Simulation summary

Crystal  Space group  Method  Result
orthorhombic Ca3SeSiC2  Cmmm, no. 65  SevenNet-l3i5 (machine-learned potential)  volume of the unit cell 369.4 Å³; number of formula units Z 2; volume per atom 26.39 Å³
rhombohedral LiCo2IO6  R3, no. 146  DFT-PBEsol  conventional cell volume (hexagonal axes, Z = 3) 289.9 Å³; volume per atom 9.665 Å³